{"formula": "Ni3Au6In17Ga", "sg": "P31m", "case": "(0001) surface, slab: large", "xc": "r2SCAN", "E_ads of COOH (r2SCAN) [eV]": -0.59, "E_ads of HCOO (r2SCAN) [eV]": -1.49, "r2SCAN adsorption energy difference (COOH minus HCOO) [eV]": 0.9}